DFT results

| formula | symmetry | case | functional | result |
|---|---|---|---|---|
| MnPS4 | C2/m, monoclinic | at 600 K | r²SCAN+rVV10 | median group velocity of heat-carrying phonons along the direction of highest thermal conductivity 3.7 km/s; median lifetime of the phonons responsible for heat conduction along the easiest heat-flow direction 5.3 ps |
| In2Ga3As3S3 | Pmm2, orthorhombic | at 600 K | r²SCAN+rVV10 | median velocity of phonons carrying heat along the worst-conducting direction 1.2 km/s; median phonon lifetime (heat-carrying modes, minimum-κ direction) 11 ps |
| tungsten sulfoselenide | P-6m2, hexagonal | at 300 K | r²SCAN+rVV10 | median velocity of phonons carrying heat along the worst-conducting direction 1.3 km/s; median phonon lifetime (heat-carrying modes, minimum-κ direction) 85 ps |
| monoclinic CuNb2O6 | P21/c | at 300 K | DFT-r2SCAN | median group velocity of heat-carrying phonons along the direction of highest thermal conductivity 2.2 km/s; median lifetime of the phonons responsible for heat conduction along the easiest heat-flow direction 7.2 ps |
| sodium monouranate | Pbam, orthorhombic | at 300 K | DFT-r2SCAN | median group velocity of heat-carrying phonons along the direction of highest thermal conductivity 3.6 km/s; median lifetime of the phonons responsible for heat conduction along the easiest heat-flow direction 3.8 ps |
| CsNp(PO4)2 | P-3, trigonal | at 300 K | DFT-r2SCAN | median group velocity of heat-carrying phonons along the direction of highest thermal conductivity 1.4 km/s; median lifetime of the phonons responsible for heat conduction along the easiest heat-flow direction 4.7 ps |
| lithium hydrogen selenite | P2_12_12_1, orthorhombic | at 300 K | DFT-r2SCAN | v_median of heat-carrying phonons 1.8 km/s |
| KPdPS4 | P42/mnm | at 300 K | r²SCAN+rVV10 | median velocity of phonons carrying heat along the worst-conducting direction 1.1 km/s; median phonon lifetime (heat-carrying modes, minimum-κ direction) 9.5 ps |
| Ag2TiTeO6 | R3, rhombohedral | at 300 K | DFT-r2SCAN | median group velocity of heat-carrying phonons along the direction of highest thermal conductivity 1.8 km/s; median lifetime of the phonons responsible for heat conduction along the easiest heat-flow direction 2.0 ps |
| copper iron fluoride Cu2FeF6 | P2_1/c, monoclinic | at 300 K | r²SCAN+U | median velocity of phonons carrying heat along the worst-conducting direction 1.4 km/s; median phonon lifetime (heat-carrying modes, minimum-κ direction) 6.0 ps |
| cesium sodium scandium phosphide Cs2NaScP2 | Ibam, orthorhombic | at 300 K | r²SCAN+rVV10 | median velocity of phonons carrying heat along the worst-conducting direction 1.3 km/s; median phonon lifetime (heat-carrying modes, minimum-κ direction) 15 ps |
| calcium ferrite-type CaAl2O4 | Pnma, orthorhombic | at 600 K | DFT-r2SCAN | median group velocity of heat-carrying phonons along the direction of highest thermal conductivity 3.3 km/s; median lifetime of the phonons responsible for heat conduction along the easiest heat-flow direction 1.1 ps |
| RbEu(SO4)2 | C2/c, monoclinic | at 300 K | DFT-r2SCAN | median velocity of phonons carrying heat along the worst-conducting direction 1.2 km/s; median phonon lifetime (heat-carrying modes, minimum-κ direction) 7.4 ps |
| KCrO2 | R-3m | at 600 K | r²SCAN+U | median velocity of phonons carrying heat along the worst-conducting direction 3.0 km/s; median phonon lifetime (heat-carrying modes, minimum-κ direction) 5.0 ps |
| HfSnO4 | I-4m2 | at 300 K | DFT-r2SCAN | median group velocity of heat-carrying phonons along the direction of highest thermal conductivity 2.3 km/s; median lifetime of the phonons responsible for heat conduction along the easiest heat-flow direction 15 ps |
| HP-potassium triborate | - | at 300 K | DFT-r2SCAN | median velocity of phonons carrying heat along the worst-conducting direction 1.4 km/s; median phonon lifetime (heat-carrying modes, minimum-κ direction) 1.5 ps |